DFT results

At the DFT-r2SCAN level, trigonal Cu2 Ga1 P3 S3 Si2 Zn1 (P3$_1$) shows a magnetic moment of 0.00 μB per formula unit.
According to DFT-r2SCAN, rhombohedral Ca2 Cu1 Li1 S2 Se1 (R3m) has a magnetic moment per formula unit of 0.00 μB.
At the r2SCAN+U level, tetragonal Am1 Ba1 Mn2 O5 (P4/mmm) shows a total spin moment of 5.93 μB/formula unit.
According to DFT-r2SCAN, tetragonal F1 Mn1 Sb1 Sr1 (P4/nmm) has a total magnetic moment of 0.00 μB/formula unit.
At the r2SCAN+rVV10 level, K3BaSbTe (Pmmn) shows a net magnetic moment of 0.00 μB per formula unit.
According to TASK, delta-Gd$_6$UO$_{12}$ (remark: other calculations of this phase find no net moment) has a net moment of 42.00 μB/formula unit.
According to DFT-r2SCAN, orthorhombic Gd1 Na1 Se4 Si1 (Pnma) has a total magnetic moment per formula unit of 0.00 μB.
According to DFT-r2SCAN, rhombohedral Ac1 S2 Y1 (R-3m) has a magnetic moment of 0.00 μB/formula unit.
At the rev-vdW-DF2 level, trigonal H6 K2 Mg1 Ru1 (P-3m1) shows a total magnetic moment of 0.00 μB per formula unit.
At the DFT-r2SCAN level, NbVAl (Pnma) shows a magnetic moment of 0.00 μB/formula unit.
According to DFT-PBEsol, W2CoB2 (Immm) has a total magnetic moment of 0.00 μB per formula unit.
At the DFT (LDA) level, hexagonal C4 Si1 Ta6 V1 (P-6m2) (remark: another spin order may be lower) shows a total magnetic moment of 1.19 μB per formula unit.